First-principles data

HSE06 run on V4Al6Ca5O24 [I4122] finished: unit cell volume (156 atoms) = 1785 Å³, volume per atom = 11.44 Å³
r²SCAN+U run on Cu3GdSr2O7 [Pmmm] finished: unit cell volume = 164.5 Å³, number of formula units Z = 1
PBEsol run on AuPt6Fe [P4/mmm] finished: unit cell volume = 119.0 Å³, number of formula units Z = 1
PBEsol run on TiAg2K2S4 [C2] finished: unit cell volume (36 atoms) = 887.2 Å³
r2SCAN run on SnMnFe2 [I4mm] finished: unit cell volume = 117.2 Å³, number of atoms in the cell = 8
PBEsol run on InGa3As2Sb2 [Pmm2] finished: unit cell volume = 215.7 Å³, number of formula units Z = 1, volume per atom = 26.96 Å³
r²SCAN+rVV10 run on ZnCdSnO3 [P-3m1] finished: unit cell volume (12 atoms) = 152.5 Å³
r²SCAN+rVV10 run on AlIn7As8 [F-43m] finished: unit cell volume = 1752 Å³, number of formula units Z = 4
PBEsol run on AlPdCuAg [F-43m] finished: unit cell volume (Z = 4) = 225.0 Å³, volume per atom = 14.06 Å³
PBEsol run on PtCa2B [R3m] finished: unit cell volume (hexagonal axes) = 275.2 Å³, number of formula units Z = 3
TM run on MoLu2O6 [I-42m] finished: unit cell volume = 244.7 Å³, number of atoms in the cell = 18
r2SCAN run on In2Ba6O [R-3] finished: unit cell volume (hexagonal axes) = 1080 Å³, number of formula units Z = 3
PET-MAD-S 1.6 (machine-learned potential) run on Ti3SnO8 [P3m1] finished: unit cell volume (12 atoms) = 303.4 Å³
LDA run on CoCuYP2 [I-4m2] finished: unit cell volume (10 atoms) = 135.2 Å³
EAM (force field) run on Mo5Ta4Ti [P4/mmm] finished: unit cell volume (10 atoms) = 166.4 Å³, volume per atom = 16.64 Å³
HSE12 run on AlRhIrTi [I-4m2] finished: unit cell volume = 111.3 Å³, number of formula units Z = 2
LDA run on MoMgBa2O6 [Fm-3m] finished: unit cell volume (40 atoms) = 512.4 Å³
PBE run on In2AsP [P-4m2] finished: unit cell volume = 112.0 Å³, number of atoms in the cell = 4
r²SCAN+rVV10 run on VMnTe2 [P-3m1] finished: unit cell volume = 93.24 Å³, number of formula units Z = 1
PBE run on SnZnPSb [Pmm2] finished: unit cell volume = 110.2 Å³, number of formula units Z = 1, volume per atom = 27.56 Å³
MACE-MPA-0 (machine-learned potential) run on GeSc2SeTe3 [Imm2] finished: unit cell volume = 401.0 Å³, number of formula units Z = 2
PET-MAD-S 1.6 (machine-learned potential) run on SiGe [Cm] finished: unit cell volume = 427.6 Å³, number of formula units Z = 10
HSE06+D3(BJ) run on C10H8Br2Fe [P21] finished: unit cell volume (42 atoms) = 483.1 Å³
r2SCAN run on Cu4Li2Pt [I4/mmm] finished: unit cell volume = 189.5 Å³, number of formula units Z = 2, volume per atom = 13.54 Å³
r²SCAN+rVV10 run on NiCoCr6Nb2Ta2 [P2/m] finished: unit cell volume (12 atoms) = 159.2 Å³, volume per atom = 13.27 Å³
SevenNet-l3i5 (machine-learned potential) run on SnCu3Ca2 [R-3m] finished: unit cell volume (hexagonal axes, Z = 3) = 352.9 Å³, volume per atom = 19.60 Å³
r²SCAN+U+rVV10 run on BaLa2NiO5 [P-421m] finished: unit cell volume (Z = 4) = 545.4 Å³, volume per atom = 15.15 Å³
MACE-MPA-0 (machine-learned potential) run on hexagonal Gd2O3 [P-3m1] finished: unit cell volume = 72.16 Å³, number of formula units Z = 1, volume per atom = 14.43 Å³
PET-MAD-S 1.6+D3(BJ) (machine-learned potential) run on LiBrF [I4/mmm] finished: unit cell volume (Z = 4) = 205.3 Å³
r²SCAN+D3(BJ)-ATM run on GaAlAg2Se2Te2 [C2] finished: unit cell volume = 436.1 Å³, number of formula units Z = 2
PBEsol run on LuOBr [P4/nmm] finished: unit cell volume (6 atoms) = 116.7 Å³
r²SCAN+rVV10 run on BeKRbSiSe4 [F222] finished: unit cell volume = 1768 Å³, number of formula units Z = 8